Calculated properties

Q: What does SCAN give for ordered RbLiTe0.25Se0.75 [I4mm] (remark: doubtful: it includes the strain energy of another functional's geometry)?
A: The formation energy referenced to the P4/nmm phases of RbLiTe and RbLiSe is 11.37 meV/atom.